We ran DFT-r2SCAN on CaYAlO4 [I4mm] and found that its cell volume V (14 atoms) is 156.2 Å³ and its volume per atom is 11.16 Å³.

We ran MACE-MPA-0+D3(BJ) (machine-learned potential) on InSbSeTe2 [C2/m] and found that its unit-cell volume is 593.4 Å³ and its number of atoms in the cell is 20.

When ZnRh2NiC [P4/mmm] is calculated with DFT-HSE06, the unit-cell volume is 59.35 Å³ and the number of formula units Z is 1.

We ran DFT-PBEsol on RbNaTiO3 [Cmcm] and found that its cell volume V is 355.0 Å³ and its number of atoms in the cell is 24.

We ran LDA+U on W2CrMoO12 [Amm2] and found that its unit cell volume (Z = 2) is 419.8 Å³ and its volume per atom is 13.12 Å³.

When Pb3Cd3SSe5 [P3m1] is calculated with PET-OMat-S (machine-learned potential), the cell volume (Z = 1) is 314.8 Å³.

We ran DFT-PBEsol on Ba3PtO4 [R-3c] and found that its cell volume V (hexagonal axes, Z = 6) is 884.5 Å³.

When CsNaNiF6 [F-43m] is calculated with DFT-PBE, the cell volume V is 655.5 Å³, the number of formula units Z is 4 and the volume per atom is 18.21 Å³.

When YSi2 [C2/m] is calculated with DFT (LDA), the volume of the unit cell (Z = 4) is 224.3 Å³.

When Ca3Ag2Ge [P4/mmm] is calculated with r²SCAN+SOC, the cell volume is 146.6 Å³ and the number of formula units Z is 1.

We ran DFT-PBEsol on GeSb2S2Te2 [I-4m2] and found that its conventional cell volume (14 atoms) is 360.0 Å³ and its volume per atom is 25.72 Å³.

When TaNbRu2 [P4/mmm] is calculated with PET-OMAD-S (machine-learned potential), the unit cell volume is 62.23 Å³ and the number of formula units Z is 1.

When LaScPt2Al [I-4m2] is calculated with DFT-r2SCAN, the unit cell volume (Z = 2) is 211.6 Å³.

We ran DFT-r2SCAN on TiFeCo2 [Fm-3m] and found that its unit-cell volume (16 atoms) is 197.4 Å³.

We ran DFT-r2SCAN on Ca3Au2Ge3 [Cmcm] and found that its conventional cell volume is 707.2 Å³ and its number of formula units Z is 4.

When Sr2CaRh3O8 [R3m] is calculated with DFT-r2SCAN, the cell volume V (hexagonal axes) is 586.3 Å³ and the number of formula units Z is 3.